DFT results

AuPdRa$_{2}$ in P2$_{1}$/m, without spin polarization
functional: r2SCAN meta-GGA
ΔH$_{f}$: -0.60 eV/atom

Ga$_{4}$Er in Cmmm
functional: r2SCAN meta-GGA
remark: 4f moments left out
net magnetic moment μ: 0.00 Bohr magnetons per atom